formula & space group & case & functional & remark & result \\
\hline
CrAmO6 & C2 & - & r²SCAN+rVV10 shifted to the HSE06 gap & - & n (λ = 589 nm, E at 39° to c) 2.03; refractive index at 589 nm in a direction 35° from the a axis 2.50; refractive index along the b axis at 589 nm 2.60 \\
SrAsO$_3$ & #1 & at 300 K & r2SCAN meta-GGA & - & phonon frequency below which 50% of the heat is carried for a grain size of 100 nm 44 cm-1; phonon frequency below which 90% of the heat is carried for a grain size of 100 nm 188 cm-1 \\
NiTi$_2$ & #139 & - & DFT (PBEsol) & without LO-TO splitting & top zone-centre optical mode 328 cm-1 \\
Ca$_5$K$_2$S$_2$ & #164 & - & r²SCAN+rVV10 & - & sliding barrier ΔE$_{slide}$ 0.19 meV/Å^2; interlayer slip barrier (harder-to-shear interface if there are two) 0.19 meV/Å^2 \\
ScW2Al4 & I4/mmm & - & r2SCAN meta-GGA & - & density of states at the Fermi energy including spin-orbit interaction 0.42 per eV per atom; spin-orbit-corrected cohesive energy E$_{coh}$ 5.09 eV per atom \\
β-gallium oxyhydroxide & - & - & r2SCAN meta-GGA & - & highest electromechanical coupling k² in the thickness-shear mode 7.5 %; maximum e$_{31}$,f 1.09 C/m²; largest energy harvesting figure of merit e$_{31}$,f²/ε 13.0 GPa \\
perovskite strontium hafnium sulfide & - & strontium-site lanthanum, in the growth that favours it most & r²SCAN with HSE06 band edges & - & defect formation energy E^f for a mid-gap Fermi level -1.07 eV \\
SrWO$_4$(112) (I4$_1$/a)/SrCl$_2$(110) (Fm-3m) heterointerface & - & - & r²SCAN+rVV10 with HSE06 band edges & - & VBM of SrWO$_4$ relative to SrCl$_2$ -0.96 eV; CBM of SrWO$_4$ relative to SrCl$_2$ -1.66 eV \\